{"compound": "Ga2CdAu", "space_group": "Cmcm", "method": "GGA-PBEsol", "unit cell volume [Å³]": 298.1, "number of atoms in the cell": 16}
{"compound": "La3PbO", "space_group": "Pm-3m", "method": "r2SCAN+rVV10", "unit cell volume [Å³]": 129.3, "number of formula units Z": 1}